First-principles data

[optB88-vdW] ordered Si0.5Ge0.5 (P3m1): unit-cell volume = 176.8 Å³, number of atoms in the cell = 8
[PBEsol] La-Y-Ag-Zn compound LaYAgZn (F-43m): unit-cell volume = 389.5 Å³, number of atoms in the cell = 16
[MACE-MPA-0 (machine-learned potential)] trirutile Al2TeO6: unit-cell volume (Z = 2) = 179.0 Å³
[r²SCAN+rVV10] ZnMn2TiO6 (R3): unit-cell volume (hexagonal axes) = 302.1 Å³, number of atoms in the cell = 30, volume per atom = 10.07 Å³
[LDA] Nb3MoC4 (I4/mmm): unit-cell volume (16 atoms) = 172.6 Å³
[rev-vdW-DF2] Sb2TeSe2 (R3m): unit-cell volume (hexagonal axes, Z = 3) = 432.6 Å³
[PBEsol] stannite Cu2HgSnSe4 (I-42m): unit-cell volume (Z = 2) = 386.1 Å³, volume per atom = 24.13 Å³
[r²SCAN+rVV10] Y-Au-Sn compound YAuSn (P6_3mc): unit-cell volume (Z = 2) = 139.1 Å³, volume per atom = 23.19 Å³